PBEsol run on ordered In0.6Al0.4As0.8Sb0.2 [R3m], keeping the Ga3Al2As4Sb lattice (remark: without LO-TO splitting) finished: highest Γ-point phonon frequency = 394 cm⁻¹